DFT results

At the DFT (r2SCAN) level, Cu5Zn5Zr2 (space group #47) shows a shear modulus of elasticity of 68.7 GPa, a Young's modulus (Y) of 176 GPa, a Poisson's ratio σ of 0.28, a crystal density of 7.98 g/cm³, a hydrostatic bulk modulus of 135 GPa and an elastic anisotropy index Aᵁ of 0.08.

According to DFT (r2SCAN), Ta6VW (space group I4/mmm) has a shear modulus of elasticity of 77.1 GPa, a Young's modulus (Y) of 205 GPa, a Poisson's ratio σ of 0.33, a crystal density of 15.8 g/cm³, a hydrostatic bulk modulus of 203 GPa and an elastic anisotropy index Aᵁ of 0.05.